Computed values

Task: estimate the Meep, on r²SCAN with the gap of HSE06 result for SiC (P-3m1).
Answer: flat-lens zone efficiency at λ = 532 nm 68 %

Task: estimate the Meep, on r²SCAN with the gap of G₀W₀@r²SCAN result for CsGeTaS5 (P-1) (gap: G0W0, wavelength: 532, pitch: 239, height: 266).
Answer: flat-lens zone efficiency at λ = 532 nm 42.5 %